DFT results

r2SCAN meta-GGA gives Zn$_{2}$Al$_{7}$ in #162 a worst-axis resistivity scaling figure of merit ρ$_{0}$ × λ of 6.37 ×10⁻¹⁶ Ω m².
r2SCAN meta-GGA gives ScNi$_{4}$P$_{3}$ in #123 a worst-axis resistivity scaling figure of merit ρ$_{0}$ × λ of 11.0 ×10⁻¹⁶ Ω m².